DFT results

Compound, Symmetry, Method, Hole-band spin splitting [meV], Valence-band spin-splitting constant [eV Å], Conduction-band spin splitting Δc [meV], Conduction-band spin-splitting constant α [eV Å]
Ca3SnTe4, "Cmmm, #65", r2SCAN with spin–orbit coupling, 0.00, 0.00, 0.00, 0.00